Simulation summary

According to LDA, Tl₃CO₃F in P6₃/m, hexagonal has a volume of the unit cell (16 atoms) of 266.5 Å³.
At the GGA-PBEsol level, the calcium magnesium fluoride Ca₂MgF₆ in Immm, orthorhombic shows a volume of the unit cell (18 atoms) of 219.2 Å³.
According to LAK, TiTa in Imma has a unit cell volume (8 atoms) of 147.7 Å³ and a volume per atom of 18.46 Å³.
According to HSE06, Cu₂GeSe₃ in Cmc2₁, orthorhombic has a cell volume (24 atoms) of 525.4 Å³.
At the MACE-MPA-0 (machine-learned potential) level, Ge₃SiO₈ in Cmmm, orthorhombic shows a unit cell volume of 222.6 Å³ and a number of atoms in the cell of 24.
According to PET-MAD-S 1.6 (machine-learned potential), CdSiP₂ in Pna2₁, orthorhombic has a volume of the conventional unit cell of 341.2 Å³, a number of atoms in the cell of 16 and a volume per atom of 21.33 Å³.
At the r²SCAN level, Ni₂GaAl intermetallic in P6̄m2, hexagonal shows a conventional cell volume of 165.8 Å³ and a number of formula units Z of 3.
According to ADP (force field), Zr2Nb in P4/nmm has a unit cell volume of 127.7 Å³ and a number of atoms in the cell of 6.
At the r²SCAN level, Ga₂PAs in Pmn2₁, orthorhombic shows a cell volume V (8 atoms) of 173.4 Å³.
According to r²SCAN, TiPdCuGa intermetallic in F4̄3m, cubic has a unit-cell volume of 226.5 Å³ and a number of atoms in the cell of 16.
According to PET-OMAD-S (machine-learned potential), the tantalum hafnium nitride TaHfN in P4/nmm, tetragonal has a unit cell volume of 84.89 Å³, a number of formula units Z of 2 and a volume per atom of 14.15 Å³.
According to r²SCAN, MnNi3 in Cmmm has a unit cell volume of 90.08 Å³ and a number of atoms in the cell of 8.
According to r²SCAN, LaMnGa intermetallic in P4/nmm, tetragonal has a cell volume (Z = 2) of 141.8 Å³.
At the r²SCAN level, scheelite-type YVO₄ in I4₁/a, tetragonal shows a unit-cell volume (24 atoms) of 283.2 Å³.
According to r²SCAN, Hg₅S₄Te in P3m1, trigonal has a unit-cell volume of 556.3 Å³ and a number of formula units Z of 2.
At the r²SCAN level, the sodium lithium manganese oxide NaLiMnO₂ in P4̄m2, tetragonal shows a unit cell volume of 65.30 Å³ and a number of atoms in the cell of 5.